Computed values

MACE-MPA-0 (machine-learned potential) predicts that monoclinic Sn₂In₂O₇ [C2/m, monoclinic] has a unit cell volume (22 atoms) of 340.6 Å³ and a volume per atom of 15.48 Å³.
r2SCAN+rVV10 gives YZnPS [R-3m] a unit cell volume (hexagonal axes, Z = 6) of 522.0 Å³.
r2SCAN+U predicts that monoclinic InFeYO₄ [Cm, monoclinic] has a unit cell volume (Z = 4) of 385.8 Å³.
rev-vdW-DF2 predicts that rhombohedral selenium [R-3m, rhombohedral] has a unit cell volume (hexagonal axes) of 154.5 Å³, a number of atoms in the cell of 6 and a volume per atom of 25.75 Å³.
r²SCAN predicts that Na5Cd2As3 [I4/mmm] has a unit cell volume (20 atoms) of 467.1 Å³ and a volume per atom of 23.36 Å³.
r2SCAN+U gives BaCoTeO6 [P312] a unit cell volume (Z = 1) of 129.6 Å³.
r²SCAN predicts that NbIrCuIn [F-43m] has a unit cell volume of 255.5 Å³ and a number of atoms in the cell of 16.
r2SCAN+U+rVV10 gives monoclinic Cr₅Li₁₃O₁₈ [Cm, monoclinic] a unit cell volume of 742.3 Å³ and a number of formula units Z of 2.
GGA-PBEsol predicts that tetragonal CuLa₂ [I4/mcm, tetragonal] has a unit cell volume (12 atoms) of 318.3 Å³.
r2SCAN+D3(BJ) predicts that triclinic C₂₄H₁₈N₆ [P-1, triclinic] has a unit cell volume of 463.8 Å³, a number of formula units Z of 1 and a volume per atom of 9.662 Å³.
PBE+U predicts that monoclinic Mn₂Tb₂BaO₇ [C2/m, monoclinic] has a unit cell volume of 628.8 Å³ and a number of formula units Z of 4.
SevenNet-0 (machine-learned potential) gives trigonal TiSc₂Sr₃O₉ [P-3m1, trigonal] a unit cell volume of 201.8 Å³, a number of atoms in the cell of 15 and a volume per atom of 13.46 Å³.
HSE predicts that BaMo2O4 [Imma] has a unit cell volume (28 atoms) of 408.5 Å³.
r2SCAN+D3(BJ) gives As [Imma] a unit cell volume (4 atoms) of 84.88 Å³.
GGA-PBEsol predicts that cubic Tc₃UC [Pm-3m, cubic] has a unit cell volume (Z = 1) of 70.00 Å³.
mBEEF predicts that tetragonal Zn₄Ag₄Pd [I4/mmm, tetragonal] has a unit cell volume (Z = 2) of 280.4 Å³.